[r2SCAN+rVV10] BaAu2SiSe4 in No. 23, at 300 K: lattice thermal conductivity = 1.1 W/(m K), isotopically pure lattice thermal conductivity = 1.1 W/(m K), lattice thermal conductivity in 100 nm grains = 0.86 W/(m K), lattice thermal diffusivity = 0.74 mm²/s, isochoric heat capacity = 1.45 MJ/(m³ K), heat capacity weighted anharmonic linewidth percent of frequency = 3.0
[r²SCAN] EuCO3 in No. 62, at 300 K: lattice thermal conductivity = 2.7 W/(m K), isotopically pure lattice thermal conductivity = 2.8 W/(m K), lattice thermal conductivity in 100 nm grains = 2.0 W/(m K), lattice thermal diffusivity = 1.2 mm²/s, isochoric heat capacity = 2.14 MJ/(m³ K)
[r²SCAN] orthorhombic perovskite CaZrS3, at 600 K: lattice thermal conductivity = 1.2 W/(m K), isotopically pure lattice thermal conductivity = 1.2 W/(m K), lattice thermal conductivity in 100 nm grains = 1.1 W/(m K), lattice thermal diffusivity = 0.68 mm²/s, isochoric heat capacity = 1.82 MJ/(m³ K), heat capacity weighted anharmonic linewidth percent of frequency = 7.4
[r²SCAN] EuSnTeO6 in No. 149, at 600 K: lattice thermal conductivity (a) = 3.2 W/(m K), lattice thermal conductivity (b) = 3.2 W/(m K), lattice thermal conductivity (c) = 1.9 W/(m K)